According to r²SCAN, trigonal Ti2Mn3Sb (space group P-3m1) has an energy above competing phases of 75 meV/atom and a states at Fermi level of 0.68 per eV per atom.

At the HSE06 level, Heusler Ni2CuSn shows an energy above competing phases of 16 meV/atom.